Simulation summary

Formula & Symmetry & Method & Remark & Result \\
\hline
monoclinic ReZrS$_{4}$ & C2/m & rVV10 & - & unit cell volume (Z = 4) 493.6 Å³ \\
orthorhombic Ti$_{2}$SrBa$_{2}$O$_{7}$ & Cmmm & r2SCAN meta-GGA & - & unit cell volume 663.9 Å³; number of atoms in the cell 48 \\
hexagonal copper metasilicate & P$\bar{6}$2m & r2SCAN+U+rVV10 & - & unit cell volume 190.3 Å³; number of atoms in the cell 15 \\
tetragonal Ag$_{2}$MgSr$_{3}$ & P4/mmm & r2SCAN+SOC & - & unit cell volume 191.7 Å³; number of atoms in the cell 6 \\
tetragonal Tl$_{2}$PdBr$_{4}$Cl$_{2}$ & I4/mmm & DFT (PBEsol) & - & unit cell volume (Z = 2) 491.8 Å³; volume per atom 27.32 Å³ \\
orthorhombic MnPbBaS$_{4}$ & Fdd2 & r2SCAN+rVV10 & - & unit cell volume (224 atoms) 6167 Å³ \\
Mg6AlIn & P4/mmm & LAK & - & unit cell volume 172.0 Å³; number of formula units Z 1 \\
Cu3Au-type SnPt$_{3}$ & - & r2SCAN meta-GGA & - & unit cell volume 65.44 Å³; number of formula units Z 1; volume per atom 16.36 Å³ \\
YMn2Hg & R3m & DFT (PBEsol) & doubtful & unit cell volume (hexagonal axes, 12 atoms) 229.6 Å³ \\
orthorhombic SrBa$_{2}$Na$_{3}$As$_{2}$P & Amm2 & r2SCAN+rVV10 & - & unit cell volume 508.7 Å³; number of formula units Z 2 \\
tetragonal Hf$_{3}$Si$_{2}$ & P4/mbm & HSE03 & - & unit cell volume (10 atoms) 180.8 Å³; volume per atom 18.08 Å³ \\
rhombohedral tungsten disulphide & - & HSE06+D3 & - & unit cell volume (hexagonal axes) 162.1 Å³; number of atoms in the cell 9 \\
trigonal GaBaSb & P3m1 & PET-OMAD-S (machine-learned potential) & - & unit cell volume 93.23 Å³; number of formula units Z 1 \\
BaPb2PdO4 & I4/mmm & DFT (PBEsol) & - & unit cell volume (Z = 2) 263.6 Å³; volume per atom 16.47 Å³ \\
MnF2 & P-31m & r2SCAN+U & - & unit cell volume 116.1 Å³; number of atoms in the cell 9 \\
cubic TaTlF$_{6}$ & Fm$\bar{3}$m & HSE06 hybrid DFT & - & unit cell volume 868.4 Å³; number of formula units Z 4 \\
MgHf2S4 & C2/m & PET-OMat-S (machine-learned potential) & - & unit cell volume 277.6 Å³; number of formula units Z 2 \\
L12 AuCu$_{3}$ & Pm$\bar{3}$m & MS2 & - & unit cell volume 51.04 Å³; number of atoms in the cell 4 \\
orthorhombic ordered Sc$_{0.25}$Al$_{0.75}$N & Pmn2$_{1}$ & r2SCAN meta-GGA & - & unit cell volume 180.2 Å³; number of atoms in the cell 16 \\
Hf2ZrC2N & P4/nmm & r2SCAN meta-GGA & - & unit cell volume (Z = 2) 148.4 Å³ \\
monoclinic AlNiCoSi$_{2}$ & P2$_{1}$/m & r2SCAN meta-GGA & - & unit cell volume (Z = 2) 122.6 Å³ \\
Rb2CuAuC4 & Pmmm & MS2 & - & unit cell volume 209.5 Å³; number of formula units Z 1; volume per atom 26.19 Å³ \\
triclinic AuIn$_{2}$LaO$_{6}$ & P$\bar{1}$ & r2SCAN meta-GGA & - & unit cell volume 138.3 Å³; number of formula units Z 1 \\
hexagonal ZnYSi & P$\bar{6}$m2 & r2SCAN meta-GGA & - & unit cell volume 58.77 Å³; number of formula units Z 1 \\